Computed values

Task: estimate the HSE result for PdAgF₅ in Immm, No. 71.
Answer: calculated band gap 0.00 eV